When BaSrCo4O6 (C2/m) is calculated with HISS, the unit cell volume is 332.4 Å³, the number of atoms in the cell is 24 and the volume per atom is 13.85 Å³.
We ran PET-MAD-S 1.6 (machine-learned potential) on Ag10P2S8I3Cl (Cm) and found that its volume of the conventional unit cell is 1119 Å³ and its number of formula units Z is 2.
When MnOsSn (P6_3/mmc) is calculated with PBEsol, the unit cell volume (Z = 2) is 94.62 Å³ and the volume per atom is 15.77 Å³.
When Ga5AlN4Sb2 (P3m1) is calculated with BEEF-vdW, the unit cell volume is 208.2 Å³ and the number of formula units Z is 1.
We ran r²SCAN on HgCd2Zn2Se5 (I-4m2) and found that its cell volume (20 atoms) is 527.2 Å³ and its volume per atom is 26.36 Å³.
When Ca2MoO5 (C2) is calculated with PBEsol, the volume of the unit cell is 236.7 Å³, the number of formula units Z is 2 and the volume per atom is 14.79 Å³.
When SrScAgTe3 (P2_1/m) is calculated with PBEsol, the cell volume (12 atoms) is 339.5 Å³ and the volume per atom is 28.29 Å³.
We ran r²SCAN on beta-molybdenum digermanide and found that its unit cell volume (6 atoms) is 90.05 Å³ and its volume per atom is 15.01 Å³.
When rock-salt MgSe (Fm-3m) is calculated with LDA, the unit-cell volume is 156.8 Å³ and the number of atoms in the cell is 8.
We ran r²SCAN on La2Cu (Pnnm) and found that its cell volume V is 191.9 Å³ and its number of atoms in the cell is 6.
When beta-mercury(II) sulfide (F-43m) is calculated with PBEsol, the conventional cell volume (8 atoms) is 202.9 Å³.
We ran r²SCAN on ZnAl3 (C2/m) and found that its conventional cell volume is 124.8 Å³, its number of formula units Z is 2 and its volume per atom is 15.60 Å³.
When mercuric phosphide (Hg3P2) (Pn-3m) is calculated with PBEsol, the unit cell volume is 243.5 Å³, the number of atoms in the cell is 10 and the volume per atom is 24.35 Å³.
When Pb3Br2F4 (P-3m1) is calculated with HSE06+D3, the unit cell volume is 204.2 Å³, the number of atoms in the cell is 9 and the volume per atom is 22.69 Å³.
When fluorite-type LuH2 (Fm-3m) is calculated with MACE-MPA-0 (machine-learned potential), the unit-cell volume is 125.7 Å³ and the number of formula units Z is 4.
When LaRu2AsP (I4mm) is calculated with SCAN, the cell volume V is 181.8 Å³ and the number of atoms in the cell is 10.
When NbRh6Zn5 (Cmmm) is calculated with r²SCAN, the cell volume is 329.0 Å³ and the number of atoms in the cell is 24.
When BaMg2PtAu (Fmm2) is calculated with PBEsol, the unit cell volume is 465.6 Å³ and the number of formula units Z is 4.
When BaIr2Co (R3m) is calculated with MACE-MPA-0 (machine-learned potential), the unit-cell volume (hexagonal axes, Z = 3) is 276.6 Å³.
We ran r²SCAN on Pt3AgO (R-3m) and found that its cell volume (hexagonal axes, 30 atoms) is 433.5 Å³.
When Mg3Zn2Sn (P4/mmm) is calculated with SOGGA, the unit cell volume is 115.0 Å³ and the number of formula units Z is 1.
We ran Stillinger-Weber (force field) on cinnabar-type cadmium(II) telluride and found that its volume of the conventional unit cell (Z = 3) is 195.0 Å³ and its volume per atom is 32.50 Å³.
We ran r²SCAN on Ba2RhPdZn6 (Fm-3m) and found that its unit cell volume (40 atoms) is 927.2 Å³.
When zinc-blende tantalum(IV) carbide is calculated with r²SCAN, the volume of the conventional unit cell (Z = 4) is 111.9 Å³.
We ran LDA on AgAl3 (P63/mmc) and found that its unit cell volume is 139.5 Å³ and its number of atoms in the cell is 8.
When Zr9Mo4B (P6_3/mmc) is calculated with r²SCAN, the unit cell volume (Z = 2) is 553.3 Å³.
We ran r²SCAN on HfVAs (Pnma) and found that its unit cell volume (12 atoms) is 193.8 Å³.
We ran r²SCAN+U on SrLaFeO4 (I4mm) and found that its cell volume is 190.4 Å³, its number of atoms in the cell is 14 and its volume per atom is 13.60 Å³.
We ran PBEsol on LiVNi2Sb2 (R3m) and found that its volume of the conventional unit cell (hexagonal axes, 18 atoms) is 290.2 Å³.
We ran r²SCAN on Co8Sn (I4/mmm) and found that its volume of the conventional unit cell (Z = 2) is 213.3 Å³.
When CoPdAgIn (Pmmm) is calculated with HISS, the unit-cell volume is 65.90 Å³, the number of atoms in the cell is 4 and the volume per atom is 16.47 Å³.
We ran r²SCAN+D3(BJ) on HfSn2Se6 (C2/m) and found that its unit cell volume is 470.8 Å³, its number of atoms in the cell is 18 and its volume per atom is 26.16 Å³.